1. Zn<sub>x</sub>Cd<sub>1−x</sub>Se (x = 0.3125)/Cd<sub>0.125</sub>Mg<sub>0.875</sub>S<sub>0.4375</sub>Se<sub>0.5625</sub> heterojunction, strained to InP (001): HSE06 + spin-orbit coupling conduction band lineup (Cd<sub>0.125</sub>Mg<sub>0.875</sub>S<sub>0.4375</sub>Se<sub>0.5625</sub> measured from Zn<sub>0.3125</sub>Cd<sub>0.6875</sub>Se) 0.941 eV, valence band lineup (Zn<sub>0.3125</sub>Cd<sub>0.6875</sub>Se measured from Cd<sub>0.125</sub>Mg<sub>0.875</sub>S<sub>0.4375</sub>Se<sub>0.5625</sub>) 0.882 eV, computed bandgap of Zn<sub>0.3125</sub>Cd<sub>0.6875</sub>Se 1.56 eV, computed bandgap of Cd<sub>0.125</sub>Mg<sub>0.875</sub>S<sub>0.4375</sub>Se<sub>0.5625</sub> 3.38 eV
2. InAs<sub>1−x</sub>P<sub>x</sub> (x = 0.625)/InAs heterojunction, strained to InP (001): HSE06 + spin-orbit coupling conduction band lineup (InAs measured from InAs<sub>0.375</sub>P<sub>0.625</sub>) -0.300 eV, valence band lineup (InAs<sub>0.375</sub>P<sub>0.625</sub> measured from InAs) -0.337 eV, computed bandgap of InAs<sub>0.375</sub>P<sub>0.625</sub> 0.956 eV, computed bandgap of InAs 0.319 eV